HSE06 gives Rb2InVBr6 (space group #87) a calculated least direct gap of 0.79 eV.

r²SCAN gives Ti4Ir7Sn6 (space group #229) a states at Fermi level with spin-orbit coupling of 0.34 per eV per atom.